Calculated properties

In experiments on AuSb2 (Pa-3), the superconducting temperature is 0.58 K. pyrite-type gold diantimonide was studied in PBEsol+SOC, where its λ equals 0.45, its relative contribution of the three lowest phonon branches to λ equals 26 %, its superconducting critical temperature T$_c$ equals 0.30 K, its anisotropic T$_c$ equals 0.39 K, its McMillan superconducting critical temperature equals 0.36 K and its critical temperature T$_c$ estimated with the Allen–Dynes equation equals 0.36 K.
Within r2SCAN, ZrNb$_2$C$_2$ (Immm) is found to have a λ of 0.29, a relative contribution of the three lowest phonon branches to λ of 28 %, a superconducting critical temperature T$_c$ of 0.00 K, an anisotropic T$_c$ of 0.00 K, a renormalized Sommerfeld coefficient γ$_0$(1 + λ$_{ep}$) of 4.4 mJ/(K² mol of formula units) and a DOS at E$_F$ summed over both spin channels of 0.29 per eV per atom.